With r2SCAN meta-GGA, we obtain for Rh5NbTi4 (space group P4/mmm, #123) a Ti 3d orbital occupancy per atom of 2.8, a DOS-weighted average of E − EF over occupied Ti 3d states of -2.71 eV, a Nb 4d orbital occupancy per atom of 4.1, a DOS-weighted average of E − EF over occupied Nb 4d states of -2.31 eV, a Rh 4d orbital occupancy per atom of 8.3 and a DOS-weighted average of E − EF over occupied Rh 4d states of -3.44 eV.

With r2SCAN meta-GGA, we obtain for Mg5Ge2Bi2 (space group Cmce, #64) a Ge 4s orbital occupancy per atom of 1.7, a DOS-weighted average of E − EF over occupied Ge 4s states of -8.73 eV, a Ge 4p orbital occupancy per atom of 4.0, a DOS-weighted average of E − EF over occupied Ge 4p states of -2.91 eV, a Bi 6s orbital occupancy per atom of 1.9 and a DOS-weighted average of E − EF over occupied Bi 6s states of -11.09 eV.

With r2SCAN+U, we obtain for Li2MnGe3O8 (space group R-3m) a Mn 3d orbital occupancy per atom of 5.2, an occupied Mn 3d band center relative to the valence band maximum of -2.45 eV, a Ge 4s orbital occupancy per atom of 0.6, an occupied Ge 4s band center relative to the valence band maximum of -9.13 eV, a Ge 4p orbital occupancy per atom of 0.9 and an occupied Ge 4p band center relative to the valence band maximum of -6.17 eV.

Calculations on MoNb4Sb4 (space group I4/m, #87) with r2SCAN meta-GGA yield a Sb 5p orbital occupancy per atom of 3.3 and a DOS-weighted average of E − EF over occupied Sb 5p states of -3.37 eV.